compound & space group & experimental value & method & result \\
\hline
Ca2MnAlO5 & Ima2 & - & r2SCAN+U & volumetric mass density 3.73 g/cm^3; formation energy with respect to competing phases -6 meV atom⁻¹; DOS at the Fermi level 0.06 per eV per atom \\
KScSi2O5(OH)2 & No. 4 & - & r2SCAN+rVV10 & volumetric mass density 2.68 g/cm^3; formation energy with respect to competing phases 49 meV atom⁻¹; E_coh 5.69 eV atom⁻¹ \\
calcium rhodium beryllium boride CaRh2BeB2 & No. 65 & - & GGA-PBE & volumetric mass density 6.52 g/cm^3; formation energy with respect to competing phases 164 meV atom⁻¹; E_coh 5.32 eV atom⁻¹; DOS at the Fermi level 0.39 per eV per atom \\
B2S3 & P21/c & density = 1.93 g/cm³ (monoclinic); B2S3 (phase not stated): cohesive energy = 4.4 eV per atom (heats of formation) & r2SCAN+rVV10 & volumetric mass density 1.99 g/cm^3; formation energy with respect to competing phases -14 meV atom⁻¹; E_coh 4.85 eV atom⁻¹ \\
cesium tin oxide Cs2SnO2 & No. 2 & - & r2SCAN+rVV10 & volumetric mass density 5.06 g/cm^3; E_coh 3.72 eV atom⁻¹ \\
sodium lanthanum magnesium hydride NaLaMgH6 & No. 143 & - & r²SCAN & volumetric mass density 3.20 g/cm^3; formation energy with respect to competing phases 24 meV atom⁻¹; E_coh 2.75 eV atom⁻¹ \\
platinum iridium oxide Pt2IrO4 & No. 131 & - & r²SCAN & volumetric mass density 12.31 g/cm^3; formation energy with respect to competing phases 105 meV atom⁻¹; E_coh 4.85 eV atom⁻¹; DOS at the Fermi level 0.55 per eV per atom \\
cesium iron gold chloride Cs2FeAuCl6 & No. 139 & - & r2SCAN+rVV10 & volumetric mass density 4.49 g/cm^3; formation energy with respect to competing phases 76 meV atom⁻¹; E_coh 3.32 eV atom⁻¹ \\
α-manganese bismuthide & - & density = 9.04 g/cm³ (NiAs type) & r²SCAN & volumetric mass density 9.01 g/cm^3; formation energy with respect to competing phases -45 meV atom⁻¹; E_coh 2.80 eV atom⁻¹; DOS at the Fermi level 0.38 per eV per atom \\
CoFeSeS3 & No. 6 & - & r²SCAN & volumetric mass density 5.45 g/cm^3; formation energy with respect to competing phases 51 meV atom⁻¹; E_coh 3.87 eV atom⁻¹; DOS at the Fermi level 0.19 per eV per atom \\
calcium indium tantalum oxide Ca2InTa3O10 & No. 123 & - & r²SCAN & volumetric mass density 6.53 g/cm^3; formation energy with respect to competing phases 126 meV atom⁻¹; E_coh 6.64 eV atom⁻¹ \\
rubidium niobium chloride RbNbCl6 & No. 216 & - & r2SCAN+rVV10 & volumetric mass density 2.70 g/cm^3; formation energy with respect to competing phases 26 meV atom⁻¹; E_coh 3.73 eV atom⁻¹ \\
sodium palladium arsenide NaPdAs & No. 194 & - & r²SCAN & volumetric mass density 6.62 g/cm^3; E_coh 3.05 eV atom⁻¹; DOS at the Fermi level 0.42 per eV per atom \\
platinum copper silicide Pt2CuSi & No. 123 & - & r²SCAN & volumetric mass density 14.58 g/cm^3; E_coh 5.34 eV atom⁻¹; DOS at the Fermi level 0.308 per eV per atom \\
half-Heusler LiAuSb & - & - & GGA-PBEsol & volumetric mass density 8.69 g/cm^3; DOS at the Fermi level 0.38 per eV per atom \\
barium tantalum telluride Ba3TaTe5 & No. 189 & - & r2SCAN+rVV10 & volumetric mass density 6.84 g/cm^3; formation energy with respect to competing phases 105 meV atom⁻¹; E_coh 4.51 eV atom⁻¹; DOS at the Fermi level 0.16 per eV per atom \\
β-nickel(III) oxyhydroxide & No. 12 & NiO(OH) (β): density = 4.62 g/cm³ (powder, X-ray diffraction) & r2SCAN+U & volumetric mass density 4.55 g/cm^3; formation energy with respect to competing phases 23 meV atom⁻¹ \\
scandium gallium carbide ScGaC & No. 63 & - & r²SCAN & volumetric mass density 5.07 g/cm^3; formation energy with respect to competing phases 8 meV atom⁻¹; E_coh 5.35 eV atom⁻¹; DOS at the Fermi level 0.08 per eV per atom \\
CsSnIBr2 & No. 26 & - & r2SCAN+rVV10 & volumetric mass density 4.44 g/cm^3; E_coh 2.99 eV atom⁻¹ \\
manganese iron oxide Mn2Fe6O11 & No. 1 & - & r²SCAN & volumetric mass density 5.14 g/cm^3; formation energy with respect to competing phases 114 meV atom⁻¹; E_coh 5.11 eV atom⁻¹; DOS at the Fermi level 0.30 per eV per atom \\
strontium iron tungsten oxide Sr3Fe2W2O12 & No. 146 & - & r2SCAN+U & volumetric mass density 6.45 g/cm^3 \\
GdIr intermetallic & No. 221 & - & r²SCAN & volumetric mass density 14.12 g/cm^3; E_coh 6.34 eV atom⁻¹; DOS at the Fermi level 0.22 per eV per atom \\
sulfur monochloride & No. 43 & - & r2SCAN+D4 & volumetric mass density 1.88 g/cm^3; formation energy with respect to competing phases 22 meV atom⁻¹ \\
sodium aurate & No. 12 & - & r2SCAN+rVV10 & volumetric mass density 8.03 g/cm^3; E_coh 3.58 eV atom⁻¹ \\
ZrTa4C5 & R-3m & - & r²SCAN & volumetric mass density 12.69 g/cm^3; formation energy with respect to competing phases 3 meV atom⁻¹; E_coh 8.33 eV atom⁻¹; DOS at the Fermi level 0.28 per eV per atom \\
URh3B2 & P6/mmm & - & r²SCAN & volumetric mass density 11.93 g/cm^3; formation energy with respect to competing phases 6 meV atom⁻¹; E_coh 6.32 eV atom⁻¹; DOS at the Fermi level 0.38 per eV per atom \\
VZn3 intermetallic & No. 123 & - & r²SCAN & volumetric mass density 7.38 g/cm^3; E_coh 2.38 eV atom⁻¹; DOS at the Fermi level 0.40 per eV per atom \\
KBa2Si2Cl & No. 65 & - & GGA-PBEsol & volumetric mass density 3.50 g/cm^3; DOS at the Fermi level 0.24 per eV per atom \\
B2 SmTl & - & - & r²SCAN & volumetric mass density 10.40 g/cm^3; formation energy with respect to competing phases -13 meV atom⁻¹; DOS at the Fermi level 0.61 per eV per atom \\
spinel-type beryllium phosphorus nitride & - & - & r²SCAN & volumetric mass density 3.98 g/cm^3; formation energy with respect to competing phases 259 meV atom⁻¹; E_coh 4.84 eV atom⁻¹ \\
alpha-tricadmium tellurate & - & - & r²SCAN & volumetric mass density 7.42 g/cm^3; formation energy with respect to competing phases 10 meV atom⁻¹; E_coh 3.56 eV atom⁻¹ \\
P8S3 & No. 146 & - & r2SCAN+rVV10 & volumetric mass density 2.06 g/cm^3; formation energy with respect to competing phases 56 meV atom⁻¹; E_coh 3.46 eV atom⁻¹ \\